First-principles data

Ti₄InGeC₂ (space group #187) was studied in DFT-PBEsol, where its DOS within ~0.4 eV of E_F equals 0.397 states/eV per atom.